r2SCAN+rVV10 gives C12H16FeN2O8 (space group C2/m) a B/G of 2.96, a compressional wave velocity of 4.06 km s⁻¹, a transverse speed of sound of 1.96 km s⁻¹, an average sound velocity of 2.20 km s⁻¹, a TD of 317 K and a lower limit of lattice thermal conductivity of 1.0 W/m-K.